With DFT-r2SCAN, we obtain for AcIrLiO$_5$ [C2/c] a ΔE$_f$ of -2.01 eV atom⁻¹.

With PBEsol+SOC, we obtain for NpOSe [P4/nmm] (uniaxial [100] strain of +0.8%) a net magnetic moment μ of 0.89 μB/atom.

With PET-MAD-S 1.6 (machine-learned potential), we obtain for InS$_6$Y$_3$ [Cmc2$_1$] (remark: without LO-TO splitting) a highest phonon wavenumber at q = 0 (without LO–TO splitting) of 353 cm⁻¹.

With DFT-r2SCAN, we obtain for Cu$_3$Ga$_2$Pt$_4$ [C2/m] an imaginary dielectric function ε$_2$ (interband only) at 0.5 eV of 55, an imaginary dielectric function ε$_2$ (interband only) at 0.75 eV of 42, an imaginary dielectric function ε$_2$ (interband only) at 1 eV of 25, an imaginary dielectric function ε$_2$ (interband only) at 1.25 eV of 20, an imaginary dielectric function ε$_2$ (interband only) at 1.5 eV of 22 and an imaginary dielectric function ε$_2$ (interband only) at 2 eV of 17.

Calculations on As$_2$Ba$_2$Mn$_3$O$_2$ [I4/mmm] with DFT-r2SCAN yield a V/N of 19.7 Å³/atom.

With DFT-r2SCAN, we obtain for As$_2$CaPd$_2$Sr [P$\bar{3}$m1] an abs(C$_Q$) for Ca of 0.457 MHz, a position of the highest-frequency peak in the calcium NQR spectrum of 0.098 MHz, a V$_{zz}$(As) of -9.04 ×10²¹ V/m², a η$_Q$(As) of 0.00, an abs(C$_Q$) for As of 68.0 MHz and a position of the highest-frequency peak in the arsenic NQR spectrum of 34.0 MHz.

Calculations on Mo$_2$PtRh [P4/mmm] with DFT-r2SCAN yield a ΔE$_f$ of -0.26 eV atom⁻¹.

Calculations on GeMnY [P4/nmm] with DFT-r2SCAN yield an imaginary dielectric function ε$_2$ (interband only) at 0.5 eV of 21, an imaginary dielectric function ε$_2$ (interband only) at 0.75 eV of 22, an imaginary dielectric function ε$_2$ (interband only) at 1 eV of 26, an imaginary dielectric function ε$_2$ (interband only) at 1.25 eV of 21, an imaginary dielectric function ε$_2$ (interband only) at 1.5 eV of 16 and an imaginary dielectric function ε$_2$ (interband only) at 2 eV of 22.